DFT results

Task: estimate the r2SCAN+rVV10 shifted to the HSE06 gap result for triclinic C₂₈H₂₈CoN₂O₆ [P-1, no. 2].
Answer: refractive index at long wavelengths 1.81, electronic permittivity 3.28, refractive index at 589 nm 1.88, birefringence at long wavelengths 0.420, birefringence at 589 nm 0.501 and Abbe number 15

Task: estimate the r2SCAN shifted to the HSE06 gap result for Zn2As2O7 [C2/c].
Answer: refractive index at long wavelengths 1.78, electronic permittivity 3.17, refractive index at 589 nm 1.81, birefringence at long wavelengths 0.042, birefringence at 589 nm 0.043 and Abbe number 44

Task: estimate the r2SCAN shifted to the HSE06 gap+SOC result for rhombohedral Bi1 Cu1 P2 Se6 [R-3, no. 148].
Answer: refractive index at long wavelengths 3.13, electronic permittivity 9.78, refractive index at 589 nm 4.23, birefringence at long wavelengths 0.522, birefringence at 589 nm 1.010 and onset of direct absorption at 1 per μm 1.92 eV

Task: estimate the r2SCAN+rVV10 shifted to the HSE06 gap result for rhombohedral Br1 H1 I1 La1 [R3m, no. 160].
Answer: refractive index at long wavelengths 2.13, electronic permittivity 4.54, refractive index at 589 nm 2.21, birefringence at long wavelengths 0.046, birefringence at 589 nm 0.056 and Abbe number 21

Task: estimate the r2SCAN shifted to the HSE06 gap result for monoclinic InTaO₄.
Answer: refractive index at long wavelengths 2.06, electronic permittivity 4.23, refractive index at 589 nm 2.10, birefringence at long wavelengths 0.063, birefringence at 589 nm 0.068 and Abbe number 36

Task: estimate the r2SCAN+rVV10 shifted to the HSE06 gap result for tetragonal Br2 I3 K3 Na2 [I4/mmm, no. 139].
Answer: refractive index at long wavelengths 1.67, electronic permittivity 2.78, refractive index at 589 nm 1.70, birefringence at long wavelengths 0.000, birefringence at 589 nm 0.001 and Abbe number 27

Task: estimate the r2SCAN+U shifted to the HSE06 gap result for rhombohedral Co1 Ga3 Na3 O8 [R-3m, no. 166].
Answer: refractive index at long wavelengths 1.97, electronic permittivity 3.89, refractive index at 589 nm 2.06, birefringence at long wavelengths 0.192, birefringence at 589 nm 0.238 and Abbe number 13

Task: estimate the r2SCAN shifted to the HSE06 gap result for monoclinic Ag1 O7 P2 Sr1 [P2₁/c, no. 14].
Answer: refractive index at long wavelengths 1.81, electronic permittivity 3.27, refractive index at 589 nm 1.94, birefringence at long wavelengths 0.181, birefringence at 589 nm 0.311 and onset of direct absorption at 1 per μm 2.40 eV

Q: What does r2SCAN+U shifted to the HSE06 gap give for monoclinic Fr1 H1 Mn1 O10 P3 [C2, no. 5]?
A: The refractive index at long wavelengths is 1.62, the electronic permittivity is 2.62, the refractive index at 589 nm is 1.64, the birefringence at long wavelengths is 0.094, the birefringence at 589 nm is 0.118 and the Abbe number is 26.

Q: What does r2SCAN+rVV10 shifted to the HSE06 gap give for orthorhombic As1 O2 [Pnma, no. 62]?
A: The refractive index at long wavelengths is 1.87, the electronic permittivity is 3.49, the refractive index at 589 nm is 1.90, the birefringence at long wavelengths is 0.018, the birefringence at 589 nm is 0.019 and the Abbe number is 39.

Q: What does r2SCAN shifted to the HSE06 gap give for hexagonal Mg1 Na6 S4 [P6₃mc, no. 186]?
A: The refractive index at long wavelengths is 1.88, the electronic permittivity is 3.52, the refractive index at 589 nm is 1.94, the birefringence at long wavelengths is 0.008, the birefringence at 589 nm is 0.008 and the Abbe number is 18.

Q: What does r2SCAN shifted to the HSE06 gap give for orthorhombic Ag3 F7 Te1 [Cmc2₁, no. 36]?
A: The refractive index at long wavelengths is 1.68, the electronic permittivity is 2.83, the refractive index at 589 nm is 1.71, the birefringence at long wavelengths is 0.050, the birefringence at 589 nm is 0.055 and the Abbe number is 32.

Task: estimate the r2SCAN shifted to the HSE06 gap result for orthorhombic Ca2 F7 Ga1 [Pnma, no. 62].
Answer: refractive index at long wavelengths 1.44, electronic permittivity 2.07, refractive index at 589 nm 1.45, birefringence at long wavelengths 0.015, birefringence at 589 nm 0.016 and Abbe number 100

Task: estimate the r2SCAN+rVV10 shifted to the HSE06 gap result for tetragonal Br4 Cs2 Yb1 [I4/mmm, no. 139].
Answer: refractive index at long wavelengths 1.68, electronic permittivity 2.81, refractive index at 589 nm 1.71, birefringence at long wavelengths 0.014, birefringence at 589 nm 0.024 and Abbe number 22

Q: What does r2SCAN+rVV10 shifted to the HSE06 gap give for monoclinic Cl2 H2 Mg1 [C2/m, no. 12]?
A: The refractive index at long wavelengths is 1.58, the electronic permittivity is 2.48, the refractive index at 589 nm is 1.59, the birefringence at long wavelengths is 0.045, the birefringence at 589 nm is 0.047 and the Abbe number is 53.

Task: estimate the r2SCAN shifted to the HSE06 gap result for CaSiO₃-walstromite.
Answer: refractive index at long wavelengths 1.65, electronic permittivity 2.73, refractive index at 589 nm 1.67, birefringence at long wavelengths 0.007, birefringence at 589 nm 0.007 and Abbe number 69
As measured, it has a refractive index of 1.632 (wollastonite, at 589 nm, single listed value) and a size of the birefringence of 0.014 (wollastonite, at 589 nm, gamma minus alpha).

Task: estimate the r2SCAN shifted to the HSE06 gap+SOC result for monoclinic I1 K1 O3 U1 [P2₁/m, no. 11].
Answer: refractive index at long wavelengths 2.03, electronic permittivity 4.14, refractive index at 589 nm 2.43, birefringence at long wavelengths 0.216, birefringence at 589 nm 0.719 and onset of direct absorption at 1 per μm 2.11 eV

Q: What does r2SCAN+rVV10 shifted to the HSE06 gap give for monoclinic Ce2 Np1 Rb3 S6 [C2/m, no. 12]?
A: The refractive index at long wavelengths is 2.13, the electronic permittivity is 4.55, the refractive index at 589 nm is 2.29, the birefringence at long wavelengths is 0.182, the birefringence at 589 nm is 0.295 and the onset of direct absorption at 1 per μm is 2.30 eV.

Q: What does r2SCAN+U shifted to the HSE06 gap give for monoclinic F2 Fe3 H4 K1 O12 P3 [C2/c, no. 15]?
A: The refractive index at long wavelengths is 1.61, the electronic permittivity is 2.59, the refractive index at 589 nm is 1.62, the birefringence at long wavelengths is 0.036, the birefringence at 589 nm is 0.038 and the Abbe number is 61.

Task: estimate the r2SCAN+rVV10 shifted to the HSE06 gap result for tetragonal Cr1 Rb4 Se4 [P4₂/nmc, no. 137].
Answer: refractive index at long wavelengths 2.06, electronic permittivity 4.23, refractive index at 589 nm 2.35, birefringence at long wavelengths 0.050, birefringence at 589 nm 0.000 and onset of direct absorption at 1 per μm 1.99 eV

Task: estimate the r2SCAN shifted to the HSE06 gap result for trigonal Ac2 H2 S1 Te1 [P-3m1, no. 164].
Answer: refractive index at long wavelengths 2.56, electronic permittivity 6.54, refractive index at 589 nm 2.72, birefringence at long wavelengths 0.022, birefringence at 589 nm 0.027 and Abbe number 12

Task: estimate the r2SCAN+U shifted to the HSE06 gap result for rhombohedral O12 P3 Sn1 Ti2 [R-3c, no. 167].
Answer: refractive index at long wavelengths 3.12, electronic permittivity 9.74, refractive index at 589 nm 1.89, birefringence at long wavelengths 2.781, birefringence at 589 nm 0.223 and onset of direct absorption at 1 per μm 0.41 eV

Task: estimate the r2SCAN+rVV10 shifted to the HSE06 gap result for hexagonal In2 S5 Zn2 [P6₃mc, no. 186].
Answer: refractive index at long wavelengths 2.63, electronic permittivity 6.89, refractive index at 589 nm 2.87, birefringence at long wavelengths 0.193, birefringence at 589 nm 0.264 and onset of direct absorption at 1 per μm 0.95 eV

Q: What does r2SCAN+U shifted to the HSE06 gap give for MnAmSbO6 [P-31c]?
A: The refractive index at long wavelengths is 2.25, the electronic permittivity is 5.04, the refractive index at 589 nm is 2.49, the birefringence at long wavelengths is 0.032, the birefringence at 589 nm is 0.081 and the onset of direct absorption at 1 per μm is 2.41 eV.

Q: What does r2SCAN+U shifted to the HSE06 gap give for triclinic Mg1 O10 V5 [P1, no. 1]?
A: The refractive index at long wavelengths is 2.52, the electronic permittivity is 6.35, the refractive index at 589 nm is 3.01, the birefringence at long wavelengths is 0.564, the birefringence at 589 nm is 1.679 and the onset of direct absorption at 1 per μm is 1.88 eV.

Task: estimate the r2SCAN shifted to the HSE06 gap result for tetragonal Mo2 O8 Pb1 Sr1 [I-4m2, no. 119].
Answer: refractive index at long wavelengths 1.99, electronic permittivity 3.98, refractive index at 589 nm 2.05, birefringence at long wavelengths 0.128, birefringence at 589 nm 0.142 and Abbe number 26

Q: What does r2SCAN+rVV10 shifted to the HSE06 gap give for C12H12Br2CdN4O6 [Fdd2]?
A: The refractive index at long wavelengths is 1.87, the electronic permittivity is 3.51, the refractive index at 589 nm is 1.99, the birefringence at long wavelengths is 0.341, the birefringence at 589 nm is 0.465 and the Abbe number is 7.7.

Q: What does r2SCAN+U shifted to the HSE06 gap give for Co2TeO3 [C2/c]?
A: The refractive index at long wavelengths is 2.76, the electronic permittivity is 7.63, the refractive index at 589 nm is 2.43, the birefringence at long wavelengths is 0.686, the birefringence at 589 nm is 0.579 and the onset of direct absorption at 1 per μm is 1.33 eV.

Task: estimate the r2SCAN shifted to the HSE06 gap result for tetragonal Cd3 Cu1 F12 Rb4 [I4/mmm, no. 139].
Answer: refractive index at long wavelengths 1.48, electronic permittivity 2.18, refractive index at 589 nm 1.49, birefringence at long wavelengths 0.007, birefringence at 589 nm 0.007 and Abbe number 86

Task: estimate the r2SCAN+U shifted to the HSE06 gap result for monoclinic Mo1 O9 Sr3 Ti2 [C2/m, no. 12].
Answer: refractive index at long wavelengths 2.44, electronic permittivity 5.94, refractive index at 589 nm 3.48, birefringence at long wavelengths 0.047, birefringence at 589 nm 0.456 and onset of direct absorption at 1 per μm 2.07 eV

Q: What does r2SCAN+rVV10 shifted to the HSE06 gap give for triclinic F9 K1 Te2 [P-1, no. 2]?
A: The refractive index at long wavelengths is 1.60, the electronic permittivity is 2.55, the refractive index at 589 nm is 1.62, the birefringence at long wavelengths is 0.056, the birefringence at 589 nm is 0.062 and the Abbe number is 44.

Q: What does r2SCAN+rVV10 shifted to the HSE06 gap give for orthorhombic As2 Ba5 O1 S1 [Cmc2₁, no. 36]?
A: The refractive index at long wavelengths is 2.62, the electronic permittivity is 6.87, the refractive index at 589 nm is 3.01, the birefringence at long wavelengths is 0.046, the birefringence at 589 nm is 0.241 and the onset of direct absorption at 1 per μm is 1.19 eV.